Computed values

Formula; Space group; Case; Functional; Result
ZrMnP; Pnma; -; r²SCAN; "one-dimensional rms displacement of Zr atoms at 298 K 0.057 Å; one-dimensional rms displacement of Mn atoms at 298 K 0.063 Å; one-dimensional rms displacement of P atoms at 298 K 0.062 Å"
IrSbS; Pca2_1; at 600 K; r²SCAN; "phonon frequency at 50% of cumulative κ_lat (grain size 100 nm) 81 1/cm; phonon frequency at 90% of cumulative κ_lat (grain size 100 nm) 125 1/cm"